formula & symmetry & functional & remark & result \\
\hline
Ca3N2 & Ia-3 & DFT-r2SCAN & - & bulk modulus B$_0$ 73 GPa \\
trigonal Ag$_2$TiN$_2$ & P$\bar{3}$m1, no. 164 & r2SCAN+SOC & - & formation enthalpy -0.34 eV atom⁻¹ \\
pyrochlore Gd$_2$Pd$_2$O$_7$ & - & DFT-r2SCAN & - & D$_{calc}$ 7.93 g/cm3; E$_{hull}$ (compound itself excluded from the hull) -88 meV per atom; atomisation energy per atom 5.36 eV atom⁻¹ \\
CdAsP & I212121 & r2SCAN+rVV10 & - & formation enthalpy -0.13 eV atom⁻¹ \\
triclinic VAu$_3$Al & P$\bar{1}$, no. 2 & DFT-r2SCAN & - & formation enthalpy -0.26 eV atom⁻¹ \\
amorphous In56Sn24Zn12Al8 oxide & - & r2SCAN+rVV10 & a learned potential made the glass & material density 6.454 g/cm3; modulus of elasticity 113 GPa; mean cation coordination number 5.43; average bond distance 2.097 Å; formation energy -1.87 eV atom⁻¹ \\
rhombohedral Ir$_2$Cu$_2$Ni & R$\bar{3}$m, no. 166 & DFT (LDA) & - & net magnetization 0.00 μB per atom \\
tetragonal K$_2$WOCl$_5$ & I4mm, no. 107 & DFT-HSE06 & - & calculated smallest direct gap 2.78 eV \\